Simulation summary

[PET-OMAD-S (machine-learned potential)] Sr2YInTe5 (Cmc2_1, no. 36): cell volume V = 1181 Å³, number of formula units Z = 4
[PBEsol] InSn2Te3 (P-3m1, no. 164): cell volume V = 182.5 Å³, number of formula units Z = 1
[PET-MAD-S 1.6 (machine-learned potential)] AgAu5Zn2 (I4/mmm, no. 139): cell volume V (16 atoms) = 268.1 Å³, volume per atom = 16.76 Å³
[r2SCAN+rVV10] Rb4PbGe3Br12 (Im-3m, no. 229): cell volume V (Z = 2) = 1377 Å³
[r2SCAN] KLu2FeO6 (R-3): cell volume V (hexagonal axes) = 409.9 Å³, number of atoms in the cell = 30
[r2SCAN+D3(BJ)] Ti2SSeTe2 (Pm, no. 6): cell volume V = 143.6 Å³, number of formula units Z = 1, volume per atom = 23.93 Å³
[r2SCAN] Ca2Rh (Fm-3m, no. 225): cell volume V = 325.4 Å³, number of atoms in the cell = 12
[PBE+D3(BJ)] AlBNAs (Pmm2, no. 25): cell volume V (Z = 1) = 48.23 Å³
[MACE-MPA-0 (machine-learned potential)] GeC (Cm): cell volume V = 247.9 Å³, number of atoms in the cell = 20
[r2SCAN] AlSiP (R3m): cell volume V (hexagonal axes, 18 atoms) = 368.3 Å³
[HSE06+D3] gallium oxychloride (P4/nmm, no. 129): cell volume V (6 atoms) = 90.12 Å³
[r2SCAN+rVV10] monoclinic wolframite scandium niobate: cell volume V = 138.5 Å³, number of formula units Z = 2
[PBEsol] AgAl4 (R-3m, no. 166): cell volume V (hexagonal axes) = 243.4 Å³, number of atoms in the cell = 15
[r2SCAN] YZn4Al4P8 (P-3m1, no. 164): cell volume V (17 atoms) = 338.1 Å³
[MACE-MPA-0 (machine-learned potential)] PdIn2 (I4/mcm): cell volume V (Z = 4) = 253.5 Å³
[r2SCAN+D4] GST-427 (R-3m, no. 166): cell volume V (hexagonal axes) = 1126 Å³, number of formula units Z = 3
[r2SCAN+D4] AlB2-type titanium diboride (P6/mmm, no. 191): cell volume V (Z = 1) = 25.26 Å³
[HSE12] BaCd4La (F-43m, no. 216): cell volume V = 681.3 Å³, number of formula units Z = 4
[r2SCAN] Rh6CuIn5 (Cmmm, no. 65): cell volume V = 379.7 Å³, number of formula units Z = 2, volume per atom = 15.82 Å³
[WC] ferrite (iron): cell volume V (2 atoms) = 21.84 Å³
[r2SCAN+rVV10] RbSrLaBr6 (P-31c, no. 163): cell volume V = 730.1 Å³, number of formula units Z = 2
[r2SCAN] Y3Zn4Sn4 (Immm): cell volume V = 499.8 Å³, number of atoms in the cell = 22
[r2SCAN+rVV10] lithium magnesium germanate (P2/m, no. 10): cell volume V = 69.12 Å³, number of atoms in the cell = 8
[r2SCAN+rVV10] PbIn2S4 (Pnma, no. 62): cell volume V = 621.9 Å³, number of atoms in the cell = 28
[rev-vdW-DF2] InFePI (P4mm, no. 99): cell volume V (Z = 1) = 99.51 Å³
[r2SCAN] CaTiVO5 (Pmn2_1, no. 31): cell volume V = 202.1 Å³, number of formula units Z = 2
[r2SCAN+rVV10] Tl3Ce3PuS8 (R-3m): cell volume V (hexagonal axes) = 1311 Å³, number of formula units Z = 3
[PET-MAD-S 1.6 (machine-learned potential)] Pd3Ga2 (P-3m1, no. 164): cell volume V = 78.68 Å³, number of formula units Z = 1
[LDA] rock salt yttrium monosulfide: cell volume V (8 atoms) = 157.5 Å³, volume per atom = 19.68 Å³
[PBEsol] SbAl (Pmmn, no. 59): cell volume V = 93.17 Å³, number of formula units Z = 2
[r2SCAN] MnGe2Se4 (R-3m, no. 166): cell volume V (hexagonal axes) = 472.3 Å³, number of atoms in the cell = 21
[rigid-ion Morse (force field)] CaTiGe2O7 (C2): cell volume V (Z = 2) = 278.4 Å³, volume per atom = 12.65 Å³